We ran MACE-MPA-0 (machine-learned potential) on InGaP2 in Pmn21 and found that its volume of the unit cell is 189.9 Å³, its number of atoms in the cell is 8 and its volume per atom is 23.74 Å³.

When yttrium oxybromide in P4/nmm is calculated with r2SCAN, the unit cell volume (6 atoms) is 126.5 Å³.

We ran LDA on yttrium fluoride in Immm and found that its unit-cell volume (16 atoms) is 224.7 Å³ and its volume per atom is 14.04 Å³.

We ran PBEsol on RuTiP2O8 in Amm2 and found that its unit cell volume is 353.1 Å³, its number of formula units Z is 2 and its volume per atom is 14.71 Å³.